1. Y4Te2SeS4 (C2/m): r2SCAN+rVV10 ratio of bulk modulus to shear modulus 1.93, longitudinal sound velocity vL 4.65 km/s, S-wave velocity VS 2.57 km/s, Debye-averaged speed of sound 2.86 km/s, Debye temperature 286 K, κL,min 0.61 W m-1 K-1
2. CaY3In4 (R-3m): r²SCAN (remark: metallic, and in good metals electrons carry most of the heat) ratio of bulk modulus to shear modulus 2.18, longitudinal sound velocity vL 3.89 km/s, S-wave velocity VS 2.07 km/s, Debye-averaged speed of sound 2.32 km/s, Debye temperature 230 K, κL,min 0.50 W m-1 K-1
3. BaNdMn₂O₅ (No. 123): r2SCAN+U (remark: metallic, and in good metals electrons carry most of the heat) ratio of bulk modulus to shear modulus 1.78, longitudinal sound velocity vL 6.00 km/s, S-wave velocity VS 3.40 km/s, Debye-averaged speed of sound 3.78 km/s, Debye temperature 472 K, κL,min 1.3 W m-1 K-1
4. CaZnOSe (No. 36): r²SCAN ratio of bulk modulus to shear modulus 2.04, longitudinal sound velocity vL 5.12 km/s, S-wave velocity VS 2.79 km/s, Debye-averaged speed of sound 3.11 km/s, Debye temperature 347 K, κL,min 0.84 W m-1 K-1
5. FeAlSi₂ (No. 63): r²SCAN (remark: metallic, and in good metals electrons carry most of the heat) ratio of bulk modulus to shear modulus 1.66, longitudinal sound velocity vL 8.09 km/s, S-wave velocity VS 4.68 km/s, Debye-averaged speed of sound 5.19 km/s, Debye temperature 660 K, κL,min 1.8 W m-1 K-1
6. MnCo₂NiGa₄ (No. 166): r²SCAN (remark: metallic, and in good metals electrons carry most of the heat) ratio of bulk modulus to shear modulus 3.09, longitudinal sound velocity vL 5.14 km/s, S-wave velocity VS 2.44 km/s, Debye-averaged speed of sound 2.75 km/s, Debye temperature 353 K, κL,min 1.0 W m-1 K-1
7. zinc cadmium selenocyanate (CdZn(SeCN)₄) (No. 82): r²SCAN ratio of bulk modulus to shear modulus 2.26, longitudinal sound velocity vL 2.18 km/s, S-wave velocity VS 1.15 km/s, Debye-averaged speed of sound 1.28 km/s, Debye temperature 136 K, κL,min 0.32 W m-1 K-1
8. YCrF₅ (No. 14): r2SCAN+U ratio of bulk modulus to shear modulus 1.63, longitudinal sound velocity vL 3.77 km/s, S-wave velocity VS 2.19 km/s, Debye-averaged speed of sound 2.43 km/s, Debye temperature 281 K, κL,min 0.68 W m-1 K-1
9. Sc₅AuGa₂ (No. 140): r²SCAN (remark: metallic, and in good metals electrons carry most of the heat) ratio of bulk modulus to shear modulus 2.21, longitudinal sound velocity vL 4.90 km/s, S-wave velocity VS 2.60 km/s, Debye-averaged speed of sound 2.91 km/s, Debye temperature 314 K, κL,min 0.74 W m-1 K-1
10. AgNiCo₄S₈ (No. 216): r²SCAN (remark: metallic, and in good metals electrons carry most of the heat) ratio of bulk modulus to shear modulus 2.81, longitudinal sound velocity vL 5.62 km/s, S-wave velocity VS 2.76 km/s, Debye-averaged speed of sound 3.10 km/s, Debye temperature 370 K, κL,min 0.99 W m-1 K-1
11. Zr₄CoGa₁₂ (No. 229): r²SCAN (remark: metallic, and in good metals electrons carry most of the heat) ratio of bulk modulus to shear modulus 2.00, longitudinal sound velocity vL 5.06 km/s, S-wave velocity VS 2.77 km/s, Debye-averaged speed of sound 3.09 km/s, Debye temperature 362 K, κL,min 0.91 W m-1 K-1
12. RbBiSiS₄ (No. 14): r2SCAN+rVV10 ratio of bulk modulus to shear modulus 1.57, longitudinal sound velocity vL 3.31 km/s, S-wave velocity VS 1.94 km/s, Debye-averaged speed of sound 2.15 km/s, Debye temperature 216 K, κL,min 0.45 W m-1 K-1
13. Na₆CoS₄ (No. 186): r²SCAN ratio of bulk modulus to shear modulus 2.16, longitudinal sound velocity vL 4.92 km/s, S-wave velocity VS 2.63 km/s, Debye-averaged speed of sound 2.94 km/s, Debye temperature 316 K, κL,min 0.74 W m-1 K-1
14. nickel(II) oxalate (NiC₂O₄) (No. 14): r2SCAN+U ratio of bulk modulus to shear modulus 1.46, longitudinal sound velocity vL 6.12 km/s, S-wave velocity VS 3.66 km/s, Debye-averaged speed of sound 4.05 km/s, Debye temperature 563 K, κL,min 1.6 W m-1 K-1
15. Li₆NBr₃ (No. 14): r²SCAN ratio of bulk modulus to shear modulus 2.03, longitudinal sound velocity vL 3.93 km/s, S-wave velocity VS 2.14 km/s, Debye-averaged speed of sound 2.39 km/s, Debye temperature 273 K, κL,min 0.67 W m-1 K-1
16. AgZn₂GaO₄ (No. 121): r²SCAN ratio of bulk modulus to shear modulus 4.88, longitudinal sound velocity vL 5.30 km/s, S-wave velocity VS 2.13 km/s, Debye-averaged speed of sound 2.41 km/s, Debye temperature 309 K, κL,min 0.98 W m-1 K-1
17. Ca₂MgIn₉ (No. 123): r²SCAN (remark: metallic, and in good metals electrons carry most of the heat) ratio of bulk modulus to shear modulus 2.48, longitudinal sound velocity vL 3.24 km/s, S-wave velocity VS 1.66 km/s, Debye-averaged speed of sound 1.86 km/s, Debye temperature 188 K, κL,min 0.42 W m-1 K-1
18. WPt3Zn2 (P4/mmm): r²SCAN (remark: metallic, and in good metals electrons carry most of the heat) ratio of bulk modulus to shear modulus 2.38, longitudinal sound velocity vL 4.49 km/s, S-wave velocity VS 2.33 km/s, Debye-averaged speed of sound 2.61 km/s, Debye temperature 318 K, κL,min 0.85 W m-1 K-1
19. triclinic Mn₄Al₁₁: r²SCAN (remark: metallic, and in good metals electrons carry most of the heat) ratio of bulk modulus to shear modulus 1.17, longitudinal sound velocity vL 7.01 km/s, S-wave velocity VS 4.43 km/s, Debye-averaged speed of sound 4.87 km/s, Debye temperature 599 K, κL,min 1.5 W m-1 K-1
20. Ti₄PdZn₅ (No. 123): r²SCAN (remark: metallic, and in good metals electrons carry most of the heat) ratio of bulk modulus to shear modulus 2.72, longitudinal sound velocity vL 5.19 km/s, S-wave velocity VS 2.58 km/s, Debye-averaged speed of sound 2.89 km/s, Debye temperature 348 K, κL,min 0.94 W m-1 K-1
21. YZr₂Sn (No. 63): r²SCAN (remark: metallic, and in good metals electrons carry most of the heat) ratio of bulk modulus to shear modulus 1.67, longitudinal sound velocity vL 4.75 km/s, S-wave velocity VS 2.74 km/s, Debye-averaged speed of sound 3.04 km/s, Debye temperature 307 K, κL,min 0.65 W m-1 K-1
22. CaMg9Ga3 (C2/m): r²SCAN (remark: metallic, and in good metals electrons carry most of the heat) ratio of bulk modulus to shear modulus 1.90, longitudinal sound velocity vL 5.20 km/s, S-wave velocity VS 2.89 km/s, Debye-averaged speed of sound 3.22 km/s, Debye temperature 344 K, κL,min 0.79 W m-1 K-1
23. Al2GeSe (I-42d): r²SCAN ratio of bulk modulus to shear modulus 1.77, longitudinal sound velocity vL 5.54 km/s, S-wave velocity VS 3.14 km/s, Debye-averaged speed of sound 3.49 km/s, Debye temperature 362 K, κL,min 0.80 W m-1 K-1
24. Zr3Pd2Al7 (R-3m): r²SCAN (remark: metallic, and in good metals electrons carry most of the heat) ratio of bulk modulus to shear modulus 1.49, longitudinal sound velocity vL 6.75 km/s, S-wave velocity VS 4.02 km/s, Debye-averaged speed of sound 4.45 km/s, Debye temperature 516 K, κL,min 1.2 W m-1 K-1
25. La₂PtAgGe₄ (No. 38): r²SCAN (remark: metallic, and in good metals electrons carry most of the heat) ratio of bulk modulus to shear modulus 2.37, longitudinal sound velocity vL 4.15 km/s, S-wave velocity VS 2.16 km/s, Debye-averaged speed of sound 2.42 km/s, Debye temperature 258 K, κL,min 0.60 W m-1 K-1
26. Hf₂FeAg (No. 123): r²SCAN (remark: metallic, and in good metals electrons carry most of the heat) ratio of bulk modulus to shear modulus 3.05, longitudinal sound velocity vL 3.88 km/s, S-wave velocity VS 1.85 km/s, Debye-averaged speed of sound 2.09 km/s, Debye temperature 238 K, κL,min 0.62 W m-1 K-1
27. LiHoSn (No. 186): r²SCAN (remark: metallic, and in good metals electrons carry most of the heat) ratio of bulk modulus to shear modulus 1.24, longitudinal sound velocity vL 4.15 km/s, S-wave velocity VS 2.59 km/s, Debye-averaged speed of sound 2.85 km/s, Debye temperature 300 K, κL,min 0.65 W m-1 K-1
28. BaCa2LaRh (P4/mmm): r²SCAN (remark: metallic, and in good metals electrons carry most of the heat) ratio of bulk modulus to shear modulus 1.80, longitudinal sound velocity vL 3.39 km/s, S-wave velocity VS 1.92 km/s, Debye-averaged speed of sound 2.13 km/s, Debye temperature 189 K, κL,min 0.36 W m-1 K-1
29. K₂CuP (No. 63): r2SCAN+rVV10 ratio of bulk modulus to shear modulus 2.12, longitudinal sound velocity vL 4.00 km/s, S-wave velocity VS 2.16 km/s, Debye-averaged speed of sound 2.41 km/s, Debye temperature 244 K, κL,min 0.54 W m-1 K-1
30. Y₅Ir₂ (No. 15): r²SCAN (remark: metallic, and in good metals electrons carry most of the heat) ratio of bulk modulus to shear modulus 3.00, longitudinal sound velocity vL 3.71 km/s, S-wave velocity VS 1.78 km/s, Debye-averaged speed of sound 2.00 km/s, Debye temperature 200 K, κL,min 0.46 W m-1 K-1
31. Ba₂IrSi (No. 160): r2SCAN+rVV10 (remark: metallic, and in good metals electrons carry most of the heat) ratio of bulk modulus to shear modulus 4.02, longitudinal sound velocity vL 2.38 km/s, S-wave velocity VS 1.03 km/s, Debye-averaged speed of sound 1.16 km/s, Debye temperature 106 K, κL,min 0.23 W m-1 K-1
32. Sr2AgBiO6 (P21/c): r²SCAN ratio of bulk modulus to shear modulus 2.93, longitudinal sound velocity vL 4.39 km/s, S-wave velocity VS 2.12 km/s, Debye-averaged speed of sound 2.39 km/s, Debye temperature 288 K, κL,min 0.79 W m-1 K-1